Calculated properties

Zr2Be17 (space group R-3m, No. 166)
functional: r²SCAN
conventional cell volume (hexagonal axes, Z = 3): 536.4 Å³
volume per atom: 9.410 Å³

Ba4Ge3S9Cl2 (space group P63, No. 173)
functional: r2SCAN+rVV10
unit-cell volume (Z = 2): 1000 Å³
volume per atom: 27.78 Å³

Mg4ZnS4Se (space group P1, No. 1)
functional: PBEsol
volume of the unit cell: 225.1 Å³
number of formula units Z: 1

HgLi2AcBi2 (space group P-3m1, No. 164)
functional: PBEsol
cell volume V (Z = 1): 156.7 Å³

Hg2TeS (space group P-4m2, No. 115)
functional: PBEsol
cell volume: 119.6 Å³
number of formula units Z: 1

ReP (space group P213, No. 198)
functional: r²SCAN
unit-cell volume: 113.5 Å³
number of atoms in the cell: 8
volume per atom: 14.19 Å³

Zr2TiS3H3Br3 (space group Cm, No. 8)
functional: HSE06+D3
unit cell volume (Z = 2): 414.2 Å³

stannic sulfide (space group Fd-3m, No. 227)
functional: PET-OMat-S (machine-learned potential)
unit cell volume (Z = 16): 1163 Å³
volume per atom: 24.23 Å³

Ti7W5 (space group Cmmm, No. 65)
functional: EAM (force field)
cell volume (Z = 2): 403.2 Å³
volume per atom: 16.80 Å³

Ba6Ca2RuIr3O18 (space group Cm, No. 8)
functional: r²SCAN
unit cell volume (60 atoms): 881.4 Å³

Rh3AuGe4 (space group Pm, No. 6)
functional: r²SCAN
unit cell volume: 127.0 Å³
number of formula units Z: 1
volume per atom: 15.87 Å³

Li2OsO4 (space group I41md, No. 109)
functional: r²SCAN
cell volume V (Z = 4): 259.8 Å³